DFT results

Ga2RhNiY in #129
functional: DFT (r2SCAN)
remark: metallic, and in good metals electrons carry most of the heat
bulk over shear modulus: 3.10
longitudinal sound speed: 4.88 km/s
transverse sound speed: 2.32 km/s
mean sound speed: 2.61 km/s
Debye temperature: 303 K
minimum lattice thermal conductivity: 0.81 W/(m K)

As2Te3O11 in #2, conduction electrons
functional: HSE06 + spin-orbit coupling
Seebeck coefficient at 600 K (doping 1e+18 per cm³): -624 μV/K
Seebeck coefficient at 600 K (doping 1e+19 per cm³): -426 μV/K
Seebeck coefficient at 600 K (doping 1e+20 per cm³): -231 μV/K
Seebeck coefficient at 600 K (doping 1e+21 per cm³): -79 μV/K